{"formula": "vacancy-ordered double perovskite Rb2ZrCl6", "xc": "LDA", "unit cell volume (Z = 4) [Å³]": 935.9}
{"formula": "Mg3Zn2CdO6", "sg": "P31m", "xc": "PBEsol+U", "conventional cell volume [Å³]": 150.1, "number of atoms in the cell": 12}
{"formula": "Sc2Al", "sg": "P63/mmc, hexagonal", "xc": "BLYP", "cell volume (Z = 2) [Å³]": 131.0, "volume per atom [Å³]": 21.84}
{"formula": "rock salt NbN", "xc": "r2SCAN+rVV10", "volume of the unit cell (Z = 4) [Å³]": 87.67}
{"formula": "BaTi5GaN2", "sg": "I4mm, tetragonal", "xc": "r²SCAN", "conventional cell volume [Å³]": 280.1, "number of formula units Z": 2}
{"formula": "MgZrZn2", "sg": "P4/mmm", "xc": "r2SCAN+SOC", "unit cell volume (Z = 1) [Å³]": 70.73}
{"formula": "Li3H3ICl2Br3", "sg": "Cm, monoclinic", "xc": "PBEsol", "unit-cell volume [Å³]": 559.2, "number of atoms in the cell": 24, "volume per atom [Å³]": 23.30}
{"formula": "Sr2CaAl", "sg": "P4mm, tetragonal", "xc": "SevenNet-0 (machine-learned potential)", "remark": "doubtful: it relaxed to a cell whose proportions differ from the given one's by over 8%", "unit cell volume (4 atoms) [Å³]": 159.9}